P2TeS6 in No. 146 by r2SCAN and r2SCAN+rVV10 → highest polar longitudinal optical phonon frequency 596 1/cm
Al5Zr2Si (111) in No. 12 by r2SCAN meta-GGA → WF 4.0 eV
ZnCd3S2Te2 in No. 25, neutral Te-on-Cd antisite (TeCd) (next to 4 S), simulation box of 32 atoms by DFT-LDA → net spin magnetic moment per cell 1.998 μB, maximum spin magnetic moment on a single atom 1.131 μB
AlZn3Sr2 in No. 187 by r2SCAN meta-GGA → NN Zn–Al separation 2.62 Å, nearest-neighbour Zn–Zn distance 2.62 Å, NN Sr–Zn separation 3.38 Å